1. La6CBi2 (space group Fm-3m): r2SCAN+rVV10 magnetization M 0.32 Bohr magnetons per atom
2. Sr8LaTa6O24 (space group P1, No. 1): hybrid DFT (HSE06) (remark: the magnetic order is undecided) magnetization M 0.03 Bohr magnetons per atom
3. Heusler Co2FeGa: DFT (r2SCAN) magnetization M 1.30 Bohr magnetons per atom [experiment: saturation moment per atom 1.29 μB]
4. Na7TlCl8 (space group P4/mmm, No. 123): r2SCAN+rVV10 magnetization M 0.00 Bohr magnetons per atom